KHg$_{2}$ScCl$_{8}$ (P-1) by r2SCAN+rVV10 => band centre from the valence band top (filled shells, Cl 3p) -1.55 eV
Tl2CuMgCl5 (Cmc21) by r2SCAN+rVV10 => band centre from the valence band top (filled shells, Cl 3p) -4.20 eV
La$_{2}$AgInSe$_{5}$ (Pnma) by r2SCAN+rVV10 => band centre from the valence band top (filled shells, In 5s) -5.83 eV, electrons per atom (filled shells, In 5p) 1.6, electrons per atom (filled shells, Se 4p) 4.6, band centre from the valence band top (filled shells, Se 4p) -2.30 eV
C20H36Sn2 (P-1) by r2SCAN+rVV10 => band centre from the valence band top (filled shells, H 1s) -5.94 eV